We ran r2SCAN on Sn2Ni3Mg (P6/mmm, No. 191) and found that its single-crystal elastic constant C11 is 143 GPa, its single-crystal elastic constant C12 is 83.0 GPa, its single-crystal elastic constant C13 is 80.0 GPa, its single-crystal elastic constant C33 is 267 GPa and its single-crystal elastic constant C44 is 50.9 GPa.